First-principles data

Q: What does r²SCAN+rVV10 give for Sn3S4 (R-3m)?
A: The elastic constant C$_{11}$ is 86.6 GPa, the elastic constant C$_{12}$ is 26.8 GPa, the elastic constant C$_{13}$ is 28.5 GPa, the elastic constant C$_{33}$ is 48.3 GPa, the elastic constant C$_{44}$ is 11.3 GPa and the elastic constant C$_{14}$ is 0.8 GPa.

Q: What does GGA-PBEsol give for Mg$_{2}$PbZnSe$_{4}$ (I-42m, no. 121)?
A: The bulk modulus B$_{0}$ is 45 GPa.